Calculated properties

Q: What does r2SCAN give for cubic AgCaGaSr (space group F-43m, No. 216)?
A: The electrons per atom (filled shells, Ag 4d) is 9.9, the band centre from the Fermi level (filled shells, Ag 4d) is -4.67 eV, the electrons per atom (filled shells, Ga 4s) is 1.7, the band centre from the Fermi level (filled shells, Ga 4s) is -5.70 eV, the electrons per atom (filled shells, Ga 4p) is 3.2 and the band centre from the Fermi level (filled shells, Ga 4p) is -1.00 eV.

Task: estimate the r2SCAN result for trigonal Ga2MgPd2Zr (space group P-3m1, No. 164).
Answer: electrons per atom (filled shells, Ga 4p) 2.5 and band centre from the Fermi level (filled shells, Ga 4p) -2.86 eV